Q: What does r2SCAN+rVV10 give for Ag3Hg2Cl8 in C2/m?
A: The magnetic moment per formula unit is 0.43 μB.